r²SCAN gives orthorhombic Ti$_6$MnFe$_5$ (space group Cmmm) a bare conduction-electron plasma energy E$_p$ of 4.26 eV, a minimum Drude plasma frequency over polarization directions of 4.11 eV, an energy of the lowest plasmon mode of 10.34 eV, a solar absorptivity of the opaque material of 44 %, a fraction of daylight transmitted by a 10-nm-thick film of 10 % and a width of the hyperbolic frequency range of 0.00 eV.